Crystal  Symmetry  Functional  Electronic heat capacity coefficient γ [mJ/(mol K²)]
HfZr2MoN4  P3m1  PBEsol+DMFT  10.192